Computed values

PET-MAD-S 1.6+D3(BJ) (machine-learned potential) run on Te2As2S, 2D sheet, bilayer, 0° twist, Te atop Te finished: binding energy of the two layers = 0.220 J/m²